Task: estimate the r²SCAN with HSE06's shift result for amorphous Ta71Hf21Nb8 oxide (remark: a learned potential made the glass).
Answer: calculated optical band gap Eg from the Tauc plot 4.605 eV and refractive index at a wavelength of 633 nm 2.129

Task: estimate the r²SCAN with HSE06's shift result for amorphous 95SiO2-5BaO (mol%) (remark: a learned potential made the glass).
Answer: calculated optical band gap Eg from the Tauc plot 7.111 eV and refractive index at a wavelength of 633 nm 1.502

Task: estimate the r²SCAN with HSE06's shift result for amorphous 76ZrO2-17Ta2O5-7HfO2 (mol%) (remark: a learned potential made the glass).
Answer: calculated optical band gap Eg from the Tauc plot 4.841 eV and refractive index at a wavelength of 633 nm 2.177

Q: What does r²SCAN with HSE06's shift give for amorphous Al56B29Ca15 oxide (remark: a learned potential made the glass)?
A: The calculated optical band gap Eg from the Tauc plot is 6.166 eV and the refractive index at a wavelength of 633 nm is 1.620.

Task: estimate the r²SCAN with HSE06's shift result for amorphous 55.1SiO2-24.6B2O3-20.3Al2O3 (mol%) (remark: a learned potential made the glass).
Answer: calculated optical band gap Eg from the Tauc plot 6.945 eV and refractive index at a wavelength of 633 nm 1.484

Q: What does r²SCAN with HSE06's shift give for amorphous 61.7Ta2O5-26.1TiO2-12.2Sc2O3 (mol%) (remark: a learned potential made the glass)?
A: The calculated optical band gap Eg from the Tauc plot is 4.514 eV and the refractive index at a wavelength of 633 nm is 2.170.

Task: estimate the r²SCAN with HSE06's shift result for amorphous Ge32As13Se45S10 (remark: a learned potential made the glass; this method failed a lab check: Tauc gap, between like materials).
Answer: calculated optical band gap Eg from the Tauc plot 1.41 eV

Task: estimate the r²SCAN with HSE06's shift result for amorphous Ge36Se36Te28 (remark: a learned potential made the glass; this method failed a lab check: Tauc gap, between like materials).
Answer: calculated optical band gap Eg from the Tauc plot 0.887 eV

Task: estimate the r²SCAN with HSE06's shift result for amorphous 25.8La2O3-50.3SiO2-23.9ZrO2 (mol%) (remark: a learned potential made the glass).
Answer: calculated optical band gap Eg from the Tauc plot 5.790 eV and refractive index at a wavelength of 633 nm 1.891

Task: estimate the r²SCAN with HSE06's shift result for amorphous 29Al2O3-27.1TiO2-27.1ZrO2-16.8HfO2 (mol%) (remark: a learned potential made the glass).
Answer: calculated optical band gap Eg from the Tauc plot 4.298 eV and refractive index at a wavelength of 633 nm 2.025

Q: What does r²SCAN with HSE06's shift give for amorphous Al52Si28Hf20 oxide (remark: a learned potential made the glass)?
A: The calculated optical band gap Eg from the Tauc plot is 6.153 eV and the refractive index at a wavelength of 633 nm is 1.682.

Q: What does r²SCAN with HSE06's shift give for amorphous Hf0.77Al0.23O0.884N0.667 (remark: a learned potential made the glass)?
A: The calculated optical band gap Eg from the Tauc plot is 3.66 eV and the refractive index at a wavelength of 633 nm is 2.321.

Task: estimate the r²SCAN with HSE06's shift result for amorphous Sb36Ge31Se33 (remark: a learned potential made the glass; this method failed a lab check: Tauc gap, between like materials).
Answer: calculated optical band gap Eg from the Tauc plot 0.291 eV